Computed values

FeCo₈ (C2/m, No. 12) was studied in BEEF-vdW (remark: another spin order may be lower), where its total magnetic moment equals 15.51 μB/formula unit. CrMnTe₂ (Imm2, No. 44) was studied in DFT (r2SCAN) (remark: another spin order may be lower), where its total magnetic moment equals 8.26 μB/formula unit. Li₂MnCoAs₂ (P-4m2, No. 115) was studied in DFT (PBE) (remark: doubtful; another spin order may be lower), where its total magnetic moment equals 1.52 μB/formula unit. Within HSEsol, chalcopyrite silver gallium ditelluride is found to have a total magnetic moment of 0.00 μB/formula unit. (PCl₃)(P₄O₉) (Cm, No. 8) was studied in r2SCAN+D4, where its total magnetic moment equals 0.00 μB/formula unit. Pu₂Br₃F (C2/m, No. 12) was studied in r2SCAN+rVV10, where its total magnetic moment equals 12.0 μB/formula unit. NaBO2 (P21) was studied in r2SCAN+rVV10, where its total magnetic moment equals 0.00 μB/formula unit. Within DFT (PBEsol), Ra₂AgO₄ (I4/mmm, No. 139) is found to have a total magnetic moment of 0.00 μB/formula unit.